Simulation summary

According to r2SCAN+rVV10, FNa [I4/mmm, No. 139] (remark: doubtful: two programs disagree under rVV10) has a unit cell volume (8 atoms) of 126.6 Å³. At the DFT (PBEsol) level, CdHgS2 [P-4m2] shows a unit cell volume of 100.6 Å³ and a number of atoms in the cell of 4. According to SCAN+rVV10, Ga7P2As2Sb3 [I-4m2] has a unit cell volume (Z = 2) of 678.0 Å³ and a volume per atom of 24.21 Å³. At the DFT (r2SCAN) level, Au3Zn [Cmce] shows a unit cell volume of 531.8 Å³ and a number of atoms in the cell of 32. According to rVV10, S6SeSn2TeV2 [P3m1, No. 156] has a unit cell volume of 273.5 Å³ and a number of formula units Z of 1. At the revTPSS level, antifluorite Mg2Pb shows a unit cell volume of 321.5 Å³ and a number of formula units Z of 4. At the r2SCAN+rVV10 level, 1T-HfS2 [P-3m1] shows a unit cell volume of 67.11 Å³ and a number of formula units Z of 1. At the EAM (force field) level, Co2CuNi3 [P4/mmm, No. 123] shows a unit cell volume of 66.81 Å³ and a number of formula units Z of 1. At the DFT (r2SCAN) level, Al2Mn3Sn [P4/mmm, No. 123] shows a unit cell volume (6 atoms) of 93.24 Å³. According to DFT (PBEsol), La3O9RuTi2 [P4/mmm, No. 123] has a unit cell volume of 180.3 Å³ and a number of formula units Z of 1. At the DFT (PBEsol) level, GeIr2Mg2 [Immm, No. 71] shows a unit cell volume (10 atoms) of 169.2 Å³ and a volume per atom of 16.92 Å³. At the hybrid DFT (HSE06) level, As2Ga7N5 [R3m, No. 160] shows a unit cell volume (hexagonal axes) of 621.3 Å³ and a number of formula units Z of 3. At the r2SCAN+U level, LiO5V2 [Cmc21, No. 36] shows a unit cell volume (32 atoms) of 399.7 Å³ and a volume per atom of 12.49 Å³. At the DFT (r2SCAN) level, ClGdO3Se [Pnma, No. 62] shows a unit cell volume (Z = 4) of 460.3 Å³ and a volume per atom of 19.18 Å³. According to DFT (r2SCAN), BiGaPt2Zr2 [P-4m2, No. 115] has a unit cell volume (Z = 1) of 127.8 Å³. At the r2SCAN+D3(BJ) level, GeHg2O5Sn [P3m1, No. 156] shows a unit cell volume of 130.6 Å³, a number of atoms in the cell of 9 and a volume per atom of 14.51 Å³. At the DFT (r2SCAN) level, O16Si4TiZr3 [C2, No. 5] shows a unit cell volume of 462.0 Å³ and a number of atoms in the cell of 48. At the r2SCAN+rVV10 level, Cd2NaTe4Tl [I-42m, No. 121] shows a unit cell volume (16 atoms) of 586.6 Å³ and a volume per atom of 36.66 Å³. According to Stillinger-Weber (force field), Cd2S2TeZn [Imm2, No. 44] has a unit cell volume of 310.8 Å³ and a number of atoms in the cell of 12. At the r2SCAN+rVV10 level, CsAg2IrCl8 [P-1] shows a unit cell volume (12 atoms) of 317.3 Å³. At the SevenNet-0 (machine-learned potential) level, In3AlNAs3 [P3m1] shows a unit cell volume of 195.5 Å³ and a number of formula units Z of 1. At the DFT (PBE) level, O4TiV [C2/c, No. 15] shows a unit cell volume (48 atoms) of 497.2 Å³ and a volume per atom of 10.36 Å³. At the DFT (r2SCAN) level, Ag2FePd8 [C2/m, No. 12] shows a unit cell volume (Z = 2) of 332.9 Å³. At the PET-MAD-S 1.6 (machine-learned potential) level, TiGeO4 [Cmmm] shows a unit cell volume (12 atoms) of 118.6 Å³.